{"compound": "GeSe (100) grown on CsH (111)", "method": "r²SCAN+rVV10", "work of separation [J/m²]": 0.21, "shortest distance across [Å]": 3.89, "interface dipole [eV]": 1.69}
{"compound": "Ni3N (0001) grown on Bi2Se3 (0001)", "method": "r²SCAN+rVV10", "remark": "this method failed a lab check: work of separation", "work of separation [J/m²]": 1.82}
{"compound": "PdHg (110) grown on Bi2O2Te (101)", "method": "r²SCAN+rVV10", "remark": "this method failed a lab check: work of separation", "work of separation [J/m²]": 0.85}
{"compound": "Ba3As2O8 (01-12) grown on GaAs (110)", "method": "r²SCAN+rVV10", "work of separation [J/m²]": 0.84, "shortest distance across [Å]": 2.04, "interface dipole [eV]": -2.15}
{"compound": "Pm-3m Ca3PN(110) on Fd-3m Si(110)", "method": "r²SCAN+rVV10", "work of separation [J/m²]": 1.70, "shortest distance across [Å]": 1.69, "interface dipole [eV]": -3.25}
{"compound": "Im-3m Li(100) on Pm-3m LaB6(111)", "method": "r²SCAN+rVV10", "work of separation [J/m²]": 1.47, "shortest distance across [Å]": 2.13, "contact potential [eV]": -0.930}
{"compound": "MnF2 (100) grown on Ge (110)", "method": "r²SCAN+rVV10", "work of separation [J/m²]": 0.602, "shortest distance across [Å]": 1.94, "interface dipole [eV]": -0.205}
{"compound": "ZrSi2 (021) grown on Al (111)", "method": "r²SCAN+rVV10", "work of separation [J/m²]": 2.07, "shortest distance across [Å]": 2.41, "contact potential [eV]": 0.772}
{"compound": "Nb3Sn (100) grown on TiO2 (112) [I41/amd]", "method": "r²SCAN+rVV10", "remark": "this method failed a lab check: work of separation", "work of separation [J/m²]": 2.53}
{"compound": "Pm-3m SrHg(100) on Pa-3 PdSb2(100)", "method": "r²SCAN+rVV10", "work of separation [J/m²]": 1.50, "shortest distance across [Å]": 2.81, "contact potential [eV]": -0.712}
{"compound": "Zr2N2S (0001) grown on MoO3 (100)", "method": "r²SCAN+rVV10", "work of separation [J/m²]": 0.473, "shortest distance across [Å]": 2.21, "interface dipole [eV]": -1.03}
{"compound": "AgCl (100) grown on Sb2S3 (100)", "method": "r²SCAN+rVV10", "work of separation [J/m²]": 0.42, "shortest distance across [Å]": 2.61, "interface dipole [eV]": 0.68}
{"compound": "Fm-3m Ir(111) on P-3m1 HfS2(0001)", "method": "r²SCAN+rVV10", "remark": "this method failed a lab check: work of separation", "work of separation [J/m²]": 1.11}
{"compound": "Cu (100) grown on CuSe2 (010)", "method": "r²SCAN+rVV10", "work of separation [J/m²]": 1.62, "shortest distance across [Å]": 2.37, "contact potential [eV]": -0.64}
{"compound": "NaInS2 (10-14) grown on AlInN2 (010) [wurtzite (10-10)]", "method": "r²SCAN+rVV10", "work of separation [J/m²]": 0.99, "shortest distance across [Å]": 2.22, "interface dipole [eV]": -0.30}
{"compound": "P42/mnm ZnF2(110) on I41/amd ZrSiO4(100)", "method": "r²SCAN+rVV10", "work of separation [J/m²]": 0.83, "shortest distance across [Å]": 2.09, "interface dipole [eV]": 1.26}